Lu3Cu3Sb4 in I-43d was studied in HSE06 hybrid DFT, where its computed least direct gap equals 0.82 eV and its computed band gap with spin-orbit coupling equals 0.59 eV.

Within HSE06 hybrid DFT, C9H15CoNO7P2 in Cc is found to have a computed least direct gap of 5.07 eV.

CuCd2GaTe4 in I-4 was studied in HSEsol, where its computed least direct gap equals 1.29 eV, its computed band gap with spin-orbit coupling equals 1.03 eV, its density equals 5.99 g/cm³ and its energy above competing phases equals 11 meV/atom.

Cs2Yb2AsP in P4mm was studied in HSE06 hybrid DFT, where its computed least direct gap equals 1.50 eV, its computed band gap with spin-orbit coupling equals 0.91 eV and its computed least direct gap with spin-orbit coupling equals 0.95 eV.

Within r²SCAN+U, InTiF4 in C2/c is found to have a computed least direct gap of 1.77 eV.

Cs4AuSF in I4mm was studied in HSE06 hybrid DFT, where its computed least direct gap equals 2.54 eV, its computed band gap with spin-orbit coupling equals 2.36 eV and its computed least direct gap with spin-orbit coupling equals 2.47 eV.

Within r2SCAN meta-GGA, Ag2GaAlTe4 in I-4 is found to have a computed least direct gap of 1.16 eV.

Be2SnSiP4 in I-4 was studied in HSE06 hybrid DFT, where its computed least direct gap equals 1.91 eV.